CdGa2Se2Te2 in C2, no. 5, using the MgGa2Se2Te2 cell parameters | DFT (PBEsol) (remark: doubtful) | mean electronic relative permittivity: 9.304 | long-wavelength refractive index (mean over directions): 3.050
ordered Mg0.2Zn0.8Se0.2Te0.8 in R3m, no. 160, at 4 GPa | DFT (PBEsol) (remark: doubtful) | mean electronic relative permittivity: 8.037 | long-wavelength refractive index (mean over directions): 2.835
BiNbO4 in Cmc21, +2.25% uniaxial strain along [010], other dimensions held | r2SCAN+D3(BJ) | mean electronic relative permittivity: 5.837 | long-wavelength refractive index (mean over directions): 2.416
Cs2MgBrCl3 in Immm, no. 71 | DFT (PBEsol) | mean electronic relative permittivity: 2.847 | long-wavelength refractive index (mean over directions): 1.687
CaHgF4 in P4/mmm, no. 123 | AK13 | mean electronic relative permittivity: 2.518 | onset of strong absorption (10 per μm): 4.911 eV | reflectance at 589 nm: 4.947 % | refractive index at 589 nm: 1.572 | extinction coefficient at 589 nm: 0.000 | refractive index at 193 nm: 1.703
ordered AlP0.25As0.5Sb0.25 in I-42m, no. 121 | DFT (PBEsol) (remark: doubtful) | mean electronic relative permittivity: 10.08 | mean lattice thermal conductivity at 300 K: 30.97 W/(m K) | lattice thermal conductivity across the c axis at 300 K: 31.93 W/(m K) | lattice thermal conductivity along the c axis at 300 K: 29.07 W/(m K) | mean lattice thermal conductivity at 300 K with a single isotope of each element: 31.39 W/(m K) | long-wavelength refractive index (mean over directions): 3.175
ordered Cs0.25Rb0.25Li0.5I in Imm2, no. 44 | DFT (PBEsol) | mean electronic relative permittivity: 3.213 | long-wavelength refractive index (mean over directions): 1.792
Li2YScSe4 in P2/m, no. 10 | r2SCAN+D3(BJ)-ATM | mean electronic relative permittivity: 6.639 | long-wavelength refractive index (mean over directions): 2.577
zinc blende CdS | DFT-LDA (remark: doubtful) | mean electronic relative permittivity: 6.616 | long-wavelength refractive index (mean over directions): 2.572; vs measured: electronic permittivity 5.27 (zincblende), refractive index 2.5 (hawleyite, at 589 nm)
KCuCl2 in I-42d, +1.5% biaxial strain in the (001) plane | AM05+U | mean electronic relative permittivity: 3.098 | long-wavelength refractive index (mean over directions): 1.760
Ca2SrWO6 in C2/m, no. 12 | DFT (PBEsol) | mean electronic relative permittivity: 4.334 | long-wavelength refractive index (mean over directions): 2.082
NaBC in P63/mmc, no. 194, +1.5% (0001) biaxial strain | DFT (PBEsol) (remark: doubtful) | mean electronic relative permittivity: 8.901 | long-wavelength refractive index (mean over directions): 2.983
Al4Ga2Sb5As in R3, no. 146 | DFT (PBEsol) (remark: doubtful) | mean electronic relative permittivity: 12.82 | long-wavelength refractive index (mean over directions): 3.580
PbB2ZrSO5 in P1, no. 1 | DFT (PBEsol) | mean electronic relative permittivity: 4.904 | long-wavelength refractive index (mean over directions): 2.215
Ba2Sb2O7 in Imma, no. 74 | DFT (PBEsol) | mean electronic relative permittivity: 4.463 | long-wavelength refractive index (mean over directions): 2.113
Cs6OSe2 in P-3m1, no. 164, using the Cs6OPo2 cell parameters | DFT (PBEsol) | mean electronic relative permittivity: 4.280 | long-wavelength refractive index (mean over directions): 2.069